Simulation summary

* HfCu₂Se₃ in C2/m: DFT (PBEsol) directional harmonic mean hole mass ⟨1/m_h*⟩⁻¹ 0.370 m₀, shear modulus (VRH average) 26.28 GPa, Young's modulus (Voigt–Reuss–Hill average) 68.20 GPa, polycrystalline Poisson's ratio ν (Hill average) 0.298, longitudinal wave velocity of the polycrystalline aggregate 3.492 km/s
* K2HgPbO4 in P2/m: HSE06 hybrid DFT calculated electronic band gap 1.37 eV